First-principles data

Al6ZnTi3 [No. 65]; r²SCAN; unit-cell volume (Z = 2) 308.8 Å³
CdIn7 [Fm-3m]; r²SCAN; unit-cell volume 825.3 Å³; number of atoms in the cell 32
HgCo2Gd2 [No. 65]; r²SCAN; unit-cell volume (Z = 2) 209.7 Å³; volume per atom 20.97 Å³
BiO(IO3) [P21]; HSE; unit-cell volume (12 atoms) 195.6 Å³
CuCa2F8 [No. 12]; r²SCAN; unit-cell volume (Z = 2) 284.1 Å³
Zn3Ni2Ti3 [No. 189]; HSE; unit-cell volume (Z = 1) 115.1 Å³
Cu2SnS2Te [Imm2]; WC; unit-cell volume 269.8 Å³; number of atoms in the cell 12; volume per atom 22.48 Å³
InCdWF6 [No. 149]; PET-OMat-S (machine-learned potential) (remark: doubtful: it relaxed to a cell whose proportions differ from the given one's by over 8%); unit-cell volume 220.8 Å³; number of formula units Z 1; volume per atom 24.54 Å³
Ag3PtSc4 [No. 123]; PET-OMAD-S (machine-learned potential); unit-cell volume (Z = 1) 150.2 Å³
chalcopyrite CdSiAs2 [No. 122]; GGA-PBEsol; unit-cell volume (Z = 4) 378.4 Å³; volume per atom 23.65 Å³
MgSnGe2N4 [Cm]; r²SCAN; unit-cell volume (16 atoms) 215.0 Å³
TlInGeCl3I3 [R3m]; PET-OMat-S (machine-learned potential); unit-cell volume (hexagonal axes, 27 atoms) 1013 Å³